At the DFT (r2SCAN) level, LaNiCu2Al4 (R-3m, #166) shows an optical reflectivity R at 450 nm of 51 %, an optical reflectivity R at 550 nm of 52 %, an optical reflectivity R at 633 nm of 52 % and an optical reflectivity R at 650 nm of 51 %.

According to DFT (r2SCAN), Sr2Au7Ge (P-4m2) has an optical reflectivity R at 450 nm of 44 %, an optical reflectivity R at 550 nm of 53 %, an optical reflectivity R at 633 nm of 63 % and an optical reflectivity R at 650 nm of 63 %.